DFT results

We ran DFT-r2SCAN on Rh2(SeO3)3 in P63/m (at 300 K) and found that its percentage ratio of third-order to harmonic forces under classical thermal sampling is 16, its Γ_4ph as a percentage of Γ_total for heat-carrying phonons is 8 and its tunnelling contribution as a percentage of thermal conductivity is 3.
We ran r2SCAN+U on trigonal bismuth cobalt palladium oxide BiCoPdO6 in P-31c, trigonal and found that its volume-normalised absorption cross-section of a small spherical particle in water over 400–700 nm is 11 μm²/μm³ and its volume-normalised absorption cross-section of a small spherical particle in water over 700–1350 nm is 6.6 μm²/μm³.
We ran r2SCAN+rVV10 on monoclinic strontium lanthanum silver sulfide SrLaAgS3 in P21/m, monoclinic and found that its energy above the convex hull is 36 meV per atom, its energy of cohesion is 5.00 eV/atom and its crystal density is 5.01 g cm⁻³.
We ran r2SCAN+rVV10 on orthorhombic silver niobium fluoride Ag3NbF8 in C222, orthorhombic and found that its density of states effective mass for electrons is 8.0 m₀, its effective density of states at the conduction band edge at 300 K is 5.7e+20 cm⁻³, its energy separation between the two lowest conduction bands is 0.04 eV, its effective mass of holes is 2.7 m₀, its hole density-of-states effective mass is 5.6 m₀ and its valence-band effective DOS at 300 K is 3.3e+20 cm⁻³.
We ran r2SCAN+U on monoclinic barium cadmium cobalt fluoride BaCd2CoF8 in P2/m, monoclinic and found that its valence-band effective DOS at 300 K is 9.7e+20 cm⁻³, its energy offset ΔE to the next same-spin valence band is 0.06 eV and its energy distance to the opposite-spin VBM is 0.84 eV.
When the point defect V_Sr in orthorhombic inverse perovskite Sr3SiO (4c position, (x, y, z) = (0.01, 0.25, 0.06), growth chemical potentials minimizing the defect's E_form) is calculated with r2SCAN+rVV10 with HSE06 band edges (remark: From another starting structure this defect rearranged the whole cell, so a lower form exists, its energies are upper limits, and its levels may be wrong), the E_form (E_F at midgap) is 1.38 eV.
We ran DFT-r2SCAN on monoclinic cesium aluminum telluride CsAlTe2 in C2/c, monoclinic and found that its volume per atom is 42.2 Å³ per atom.
We ran r2SCAN+rVV10 on C13H22O in P-1 and found that its electron effective mass m_e* (8° off the b-axis) is 4.4 m₀, its conduction-band effective mass at 15° from [10−1] is 6.9 m₀ and its electron effective mass along a direction 25° from [100] is 12 m₀.
We ran PET-MAD-S 1.6+D3(BJ) (machine-learned potential) on a 2D sheet of monoclinic Hf3S2Se2Te2 in C2, monoclinic (2 layers thick) and found that its cleavage energy E_cl is 0.35 J/m2.
When orthorhombic Ni6Zn5Sn intermetallic in Cmmm, orthorhombic is calculated with DFT-r2SCAN, the Ni 3d partial density of states at the Fermi level per eV per Ni atom is 0.47, the Zn 3d partial density of states at the Fermi level per eV per Zn atom is 0.009, the Sn 5s partial density of states at the Fermi level per eV per Sn atom is 0.045 and the Sn 5p partial density of states at the Fermi level per eV per Sn atom is 0.43.
We ran DFT-r2SCAN on LiCaCd2F8 in Pmmm and found that its heat of formation is -2.75 eV/atom.
We ran Meep, on r2SCAN on orthorhombic scandium copper germanide Sc3Cu4Ge4 in Immm, orthorhombic and found that its wire-grid extinction ratio (ER) at λ = 365 nm is 31.6 dB and its 365 nm transmittance as a wire-grid polarizer is 66 %.
When Ti4Co4Si7 in I4/mmm is calculated with DFT-r2SCAN, the modulus of rigidity (G) is 133 GPa, the Young's modulus is 325 GPa, the negative ratio of transverse to axial strain is 0.23, the crystal density is 5.50 g cm⁻³, the incompressibility K is 199 GPa and the universal anisotropy is 0.04.
When tetragonal barium indium telluride Ba4InTe5 in I4, tetragonal is calculated with r2SCAN+rVV10, the energy above the convex hull is 96 meV per atom, the energy of cohesion is 4.09 eV/atom, the crystal density is 5.23 g cm⁻³ and the E_form (SOC) is -1.677 eV/atom.
When Zr5TiGa3 in P63/mcm is calculated with DFT-r2SCAN, the heat of formation is -0.48 eV/atom.
We ran DFT-r2SCAN on Wadsley–Roth Nb9O21(PO4) in I-4, tetragonal and found that its ordinary refractive index is 2.223 and its n_c is 2.252.
When triclinic Nd2Co(SO4)2(TeO3)2 in P-1, triclinic is calculated with r2SCAN+U, the V_zz at the Co nucleus is 10.1 ×10²¹ V/m², the EFG asymmetry parameter η at the Co site is 0.51, the abs(C_Q) for Co is 102 MHz, the Co NQR frequency ν_NQR (highest line) is 21.4 MHz, the V_zz at the Te nucleus is -48.6 ×10²¹ V/m² and the EFG asymmetry parameter η at the Te site is 0.14.
When a neutral Ge interstitial in Sc7Ge2Te2 in Imm2 (33-atom cell, from the pure elements) is calculated with vdW-DF3-opt2 (remark: doubtful: it includes the strain energy of another functional's geometry), the defect formation enthalpy ΔH_f is -0.37 eV.
We ran DFT-r2SCAN on Ag2CuTaS4 in Pmn21 (at 300 K) and found that its phononic part of the thermal conductivity is 0.56 W/mK, its lattice thermal conductivity κ_l in the absence of isotopic disorder is 0.56 W/mK, its lattice thermal conductivity of a polycrystal with 100 nm grains is 0.47 W/mK, its thermal diffusivity of the lattice is 0.32 mm²/s, its isochoric volumetric heat capacity is 1.76 MJ/(m³ K) and its anharmonic phonon line width in % of frequency (heat-capacity-weighted average) is 6.2.
We ran DFT-r2SCAN on Np-237 Moessbauer spectrometry of monoclinic rubidium potassium neptunium chloride Rb2KNpCl6 in P21/c, monoclinic and found that its Np Mössbauer shift δ (w.r.t. NpAl2) is 30 mm/s.
When a (310)-oriented orthorhombic Be4AlAsSe4 surface in Cmc21, orthorhombic is calculated with DFT-r2SCAN, the surface energy is 0.51 J/m2.
When the point defect I_Te in orthorhombic ZrGeTe4 in Cmc21, orthorhombic (4a site at x = 0, y = 0.22, z = 0.42, growth conditions giving the lowest defect formation energy) is calculated with r2SCAN+rVV10 with HSE06 band edges, the defect formation energy at the valence band maximum (q = +1) is 0.65 eV and the defect formation energy at the valence band maximum (q = 0) is 1.37 eV.
When orthorhombic RuSbTe in Pmn21, orthorhombic is calculated with DFT-r2SCAN, the maximum ρλ over the transport axes is 37.7 ×10⁻¹⁶ Ω m².
We ran DFT-r2SCAN on tetragonal LaNiZn2Ga intermetallic in P4/mmm, tetragonal and found that its Re(ε) at 633 nm is 4.4 and its optical dielectric constant (imaginary part, 633 nm) is 23.
When rhombohedral lithium nickel aluminum arsenide LiNiAl4As2 in R-3m, rhombohedral is calculated with DFT-r2SCAN, the K_0 is 63 GPa.
When a (100)-oriented double perovskite strontium aluminum tantalate surface is calculated with HSE06, as a correction to r2SCAN (remark: from the mean of two faces 2.2 eV apart; about 0.6 eV more on a face of like energy), the surface electron affinity χ calculated with HSE06 is 0.64 eV and the surface IP (HSE06, most stable facet) is 5.91 eV.
When tetragonal KNb4O5F in P4/mmm, tetragonal is calculated with DFT-r2SCAN, the spectral width of the hyperbolic regime is 0.36 eV and the mean interband ε″ (800–2500 nm) is 4.1.
We ran DFT-r2SCAN on rhombohedral strontium iridium germanide Sr2Ir3Ge in R-3m, rhombohedral and found that its Sr 4d partial density of states at the Fermi level per eV per Sr atom is 0.14, its Ir 5d partial density of states at the Fermi level per eV per Ir atom is 0.74, its Ge 4s partial density of states at the Fermi level per eV per Ge atom is 0.075 and its Ge 4p partial density of states at the Fermi level per eV per Ge atom is 0.26.
We ran r2SCAN with HSE06 band edges on the point defect V_Si in monoclinic Zn2Si2AsP3 in C2, monoclinic (remark: further charges may be stable) and found that its ZPL (e⁻ capture at q = +1) is 1.25 eV, its relaxation energy E_rel (electron capture, initial charge +1) is 0.47 eV, its mean phonon energy ħω for electron capture at q = +1 is 27 meV, its S (Huang–Rhys, lower bound) for e⁻ capture at q = +1 is 17.5, its classical energy barrier to non-radiative electron capture by the defect in charge state +1 is 0.32 eV and its photoluminescence peak energy for radiative recombination of a conduction-band electron with the defect in charge state +1 is 0.77 eV.
When rhombohedral CdGaSbTe in R3m, rhombohedral (at a temperature of 300 K) is calculated with r2SCAN+rVV10, the phononic part of the thermal conductivity is 6.9 W/mK, the lattice thermal conductivity κ_l in the absence of isotopic disorder is 7.0 W/mK, the lattice thermal conductivity of a polycrystal with 100 nm grains is 3.9 W/mK, the thermal diffusivity of the lattice is 5.4 mm²/s, the isochoric volumetric heat capacity is 1.28 MJ/(m³ K) and the anharmonic phonon line width in % of frequency (heat-capacity-weighted average) is 1.3.
We ran rVV10 on rhombohedral GeBi2Te4 in R-3m, rhombohedral (+1.5% [1-100] uniaxial strain) and found that its frequency of the lowest Γ-point optical mode (negative values denote imaginary frequencies) is -32.01 cm-1.
We ran r2SCAN+U shifted to the HSE06 gap on Ac2ScVO6 in P21/c and found that its photon energy at which the direct absorption coefficient reaches 1 μm⁻¹ is 3.10 eV, its theoretical excess of the optical onset over the energy gap is 0.33 eV, its photon energy at which the direct absorption coefficient reaches 10 μm⁻¹ is 4.87 eV, its α at 589 nm (direct transitions only) is 0.00 per μm and its ideal solar cell efficiency for a 0.5 μm thick absorber with direct absorption only is 2.5 %.